Computed values

compound, symmetry, theory, result
Be3Al2F12, R-3c, r2SCAN, theoretical density 2.45 g/cm3; energy relative to competing phases 8 meV per atom; cohesion energy 5.38 eV atom⁻¹
Ag2Mg2TeO6, C2/m, r2SCAN, Fröhlich polaron constant α of conduction electrons 1.42; polaron binding energy E_pol (electron) 90 meV; effective mass of the electron polaron 0.68 m₀; valence-band Fröhlich constant 2.79; binding energy of the hole polaron 182 meV; polaronic hole mass 4.0 m₀